DFT results

compound & symmetry & method & result \\
\hline
Mo₂Pd₃ & Cmcm, No. 63 & DFT (PBE) & cell volume V 304.5 Å³; number of formula units Z 4; volume per atom 15.22 Å³ \\
Hf3ZrN4O2 & Amm2 & HSE06 hybrid DFT & conventional cell volume 344.2 Å³; number of atoms in the cell 20 \\
MoNbS₄ & Cm, No. 8 & rVV10 & unit cell volume 229.3 Å³; number of atoms in the cell 12 \\
rock-salt InN & Fm3̄m, No. 225 & rev-vdW-DF2 & unit cell volume 104.7 Å³; number of atoms in the cell 8 \\
C₆KSiSrZn & P6̄m2, No. 187 & r2SCAN meta-GGA & unit cell volume (Z = 2) 315.2 Å³ \\
AuNb₂V & P4/mmm, No. 123 & mBEEF & conventional cell volume (4 atoms) 65.43 Å³; volume per atom 16.36 Å³ \\
EuCuSBr & P4/nmm & DFT (PBEsol) & conventional cell volume (Z = 2) 168.8 Å³; volume per atom 21.11 Å³ \\
HfGeO4 & I41/a & DFT (PBEsol) & unit cell volume 244.8 Å³; number of formula units Z 4; volume per atom 10.20 Å³ \\